Calculated properties

Mg3Ag6Ga (P21/m) by r²SCAN -> energy above the hull (EAH) 17 meV per atom, cohesion energy 2.65 eV per atom, density of states at the Fermi energy 0.26 per eV per atom, Sommerfeld constant without mass enhancement 6.2 mJ/(mol K²), mass density 7.48 g/cm3
La4MgAl2 (R-3m) by r²SCAN -> energy above the hull (EAH) 72 meV per atom, cohesion energy 3.75 eV per atom, density of states at the Fermi energy 0.97 per eV per atom, Sommerfeld constant without mass enhancement 16.03 mJ/(mol K²), mass density 4.85 g/cm3
Hf3GeC (Cmcm) by a learned potential, harmonic, on a structure that the potential relaxed and DFT didn't -> first phononic band gap edge ratio from a machine-learned interatomic potential (upper/lower, 1 when there is no gap) 2.25, ZPE (MLIP) 42.7 meV per atom, S_vib (298 K, MLIP) 149.5 J/(mol K)
GaAlPSb (P-4m2) by r²SCAN -> frequency of the lowest Γ-point optical mode (negative values denote imaginary frequencies) 58.29 1/cm, directionally averaged linear coefficient of thermal expansion (CTE) at 300 K 5.253 ×10⁻⁶ K⁻¹, overall Grueneisen parameter (T = 300 K) 0.717, heat capacity at 300 K under constant pressure 89.72 J/(mol K), S(298.15 K) 116.48 J/(mol K)
Y3Pd7Ag2 (R-3m) by r²SCAN -> energy above the hull (EAH) 153 meV per atom, cohesion energy 4.54 eV per atom, density of states at the Fermi energy 0.39 per eV per atom, Sommerfeld constant without mass enhancement 11.2 mJ/(mol K²), mass density 9.13 g/cm3
PbYCuS3 (Pnma), element: Pb by a learned potential, harmonic, at constant volume, without any electrons' part, on a structure that the potential relaxed and DFT didn't -> harmonic heat capacity at 298 K by a learned potential 139.8 J/(mol K)
HgBiSb (I4mm) by r²SCAN+rVV10 -> energy above the hull (EAH) 101 meV per atom, cohesion energy 1.94 eV per atom, density of states at the Fermi energy 0.36 per eV per atom, Sommerfeld constant without mass enhancement 2.55 mJ/(mol K²), mass density 9.72 g/cm3, ΔE_f with SOC 0.107 eV per atom
V3CoN (Cmcm) by r²SCAN -> energy above the hull (EAH) 74 meV per atom, cohesion energy 5.35 eV per atom, density of states at the Fermi energy 0.62 per eV per atom, Sommerfeld constant without mass enhancement 7.25 mJ/(mol K²), mass density 6.78 g/cm3